Crystal, Space group, Theory, Result
copper, Fm3̄m, DFT (PBEsol), volume of the conventional unit cell 45.43 Å³; number of atoms in the cell 4; volume per atom 11.36 Å³
SrPb₃, Pm3̄m, DFT-LDA, unit-cell volume 115.9 Å³; number of atoms in the cell 4
K2NaGdCl6, Fm-3m, PBE+U, unit-cell volume (Z = 4) 1256 Å³
titanium monosilicide, Cmmm, DFT-LDA, volume of the conventional unit cell (4 atoms) 55.14 Å³